Simulation summary

We ran r2SCAN+D4 on Zn8SbP7Se8S16 [Cm] and found that its total magnetic moment is 0.00 μB/formula unit.

We ran MS2 on TaTiO₄ [Cmmm, orthorhombic] and found that its total spin moment is 0.72 μB per formula unit.

We ran DFT (r2SCAN) on RuNbSi [P6̄2m, hexagonal] and found that its net magnetic moment is 0.00 μB/formula unit.

We ran r2SCAN+rVV10 on VSI [P2₁/m, monoclinic] and found that its net magnetic moment is 2.00 μB/formula unit.

When PtCoTl₂F₆ [P4/mmm, tetragonal] is calculated with r2SCAN+U, the total spin moment is 0.00 μB/formula unit.

We ran DFT (r2SCAN) on perovskite sodium antimonate [Pnma, orthorhombic] and found that its magnetic moment is 0.00 μB per formula unit.

We ran DFT (r2SCAN) on MnCaSrP₂ [Cc, monoclinic] and found that its magnetic moment per formula unit is 0.00 μB.

When germanium dioxide [I4/m, tetragonal] is calculated with B3LYP, the net moment per formula unit is 0.00 μB.

When CsCdBS3 [Aem2] is calculated with DFT (r2SCAN), the net magnetic moment is 0.00 μB per formula unit.

We ran r2SCAN+rVV10 on Sc₂PtS₄ [Cmmm, orthorhombic] and found that its magnetic moment per formula unit is 0.00 μB.

When Rb3Rh3Sn4O14 [P1] is calculated with DFT (r2SCAN), the magnetic moment is 0.00 μB per formula unit.

We ran r2SCAN+U on NaMnPd2O6 [Cmcm] (remark: the magnetic order is undecided) and found that its total magnetic moment per formula unit is 0.00 μB.

When K₂PaP₂O₈ [P3̄, trigonal] is calculated with DFT (r2SCAN), the total spin moment is 1.00 μB/formula unit.

When Sc5S7 [C2/m] is calculated with DFT (r2SCAN), the total magnetic moment per formula unit is 0.00 μB.

We ran hybrid DFT (HSE06) on Ga₂IrCr [Fm3̄m, cubic] and found that its total spin moment per formula unit is 3.35 μB.

When Zn₁₆HgMg₇S₂₄ [Pm, monoclinic] is calculated with r2SCANh, the net moment is 0.00 μB per formula unit.

We ran hybrid DFT (HSE06) on MgBa₇Ge₈O₂₄ [P1, triclinic] and found that its net magnetic moment is 0.00 μB/formula unit.

When lead bismuth niobate [I4/mmm, tetragonal] is calculated with r2SCAN+rVV10, the total spin moment is 0.00 μB/formula unit.

We ran r2SCAN+rVV10 on GaZn₂NaSe₄ [I4̄2m, tetragonal] and found that its net moment is 0.00 μB per formula unit.

We ran DFT (r2SCAN) on SrBiSb [P21/m] and found that its total magnetic moment is 0.00 μB per formula unit.

We ran r2SCAN+rVV10 on Mg4In5Ga [P-1] and found that its magnetic moment per formula unit is 0.00 μB.

When Al₂ZnSiN₄ [Cmc2₁, orthorhombic] is calculated with DFT (r2SCAN), the net magnetic moment per formula unit is 0.00 μB.

When V₃BaO₈ [P1̄, triclinic] is calculated with r2SCAN+U, the net magnetic moment is 1.00 μB/formula unit.

We ran r2SCAN+U on WP₄O₁₂ [C2/c, monoclinic] and found that its total magnetic moment is 0.00 μB per formula unit.